First-principles data

- Rb3AsSe4 (space group No. 161), temperature: 300: Boltzmann equation in PET-MAD, on a structure that the potential relaxed and DFT didn't relative coherence contribution to the lattice thermal conductivity at room temperature (BTE, machine-learned potential) 44 %, Γ_4ph/Γ_total of heat-carrying modes (300 K, BTE, ML potential) 17 %, MFP below which phonons contribute 50% of κ_lat at room temperature (ML potential, BTE) 1.9 nm
- Cs2Cu2TiSe4 (cesium copper titanium selenide) (space group No. 132), temperature: 300: Boltzmann equation in PET-MAD, on a structure that the potential relaxed and DFT didn't relative coherence contribution to the lattice thermal conductivity at room temperature (BTE, machine-learned potential) 10 %, Γ_4ph/Γ_total of heat-carrying modes (300 K, BTE, ML potential) 16 %, MFP below which phonons contribute 50% of κ_lat at room temperature (ML potential, BTE) 15.0 nm
- TmAuS2 (space group R-3m), temperature: 300: Boltzmann equation in PET-OMat, on a structure that the potential relaxed and DFT didn't relative coherence contribution to the lattice thermal conductivity at room temperature (BTE, machine-learned potential) 1 %, Γ_4ph/Γ_total of heat-carrying modes (300 K, BTE, ML potential) 21 %, MFP below which phonons contribute 50% of κ_lat at room temperature (ML potential, BTE) 52.1 nm
- Zn2As2Te (space group No. 17), temperature: 300, grain: 50: Boltzmann equation in PET-MAD, on a structure that the potential relaxed and DFT didn't relative coherence contribution to the lattice thermal conductivity at room temperature (BTE, machine-learned potential) 2 %, Γ_4ph/Γ_total of heat-carrying modes (300 K, BTE, ML potential) 8 %, MFP below which phonons contribute 50% of κ_lat at room temperature (ML potential, BTE) 101.5 nm, mean phonon thermal conductivity κph at room temperature and 50 nm grain size from the Boltzmann transport equation with a machine-learned interatomic potential 2.12 W m-1 K-1
- Ba2ZnWO6 (space group Fm-3m), temperature: 300: Boltzmann equation in PET-MAD, on a structure that the potential relaxed and DFT didn't relative coherence contribution to the lattice thermal conductivity at room temperature (BTE, machine-learned potential) 8 %, Γ_4ph/Γ_total of heat-carrying modes (300 K, BTE, ML potential) 15 %, MFP below which phonons contribute 50% of κ_lat at room temperature (ML potential, BTE) 10.0 nm
- Sm2ONBr (space group No. 164), temperature: 300: Boltzmann equation in PET-OMat, on a structure that the potential relaxed and DFT didn't relative coherence contribution to the lattice thermal conductivity at room temperature (BTE, machine-learned potential) 2 %, Γ_4ph/Γ_total of heat-carrying modes (300 K, BTE, ML potential) 15 %, MFP below which phonons contribute 50% of κ_lat at room temperature (ML potential, BTE) 27.2 nm
- HfF4 (hafnium(IV) fluoride) (space group No. 141), temperature: 300: Boltzmann equation in PET-MAD, on a structure that the potential relaxed and DFT didn't relative coherence contribution to the lattice thermal conductivity at room temperature (BTE, machine-learned potential) 12 %, Γ_4ph/Γ_total of heat-carrying modes (300 K, BTE, ML potential) 21 %, MFP below which phonons contribute 50% of κ_lat at room temperature (ML potential, BTE) 16.3 nm
- RaNiO3 (radium nickel oxide) (space group No. 194), temperature: 300: Boltzmann equation in PET-MAD, on a structure that the potential relaxed and DFT didn't relative coherence contribution to the lattice thermal conductivity at room temperature (BTE, machine-learned potential) 2 %, Γ_4ph/Γ_total of heat-carrying modes (300 K, BTE, ML potential) 11 %, MFP below which phonons contribute 50% of κ_lat at room temperature (ML potential, BTE) 25.8 nm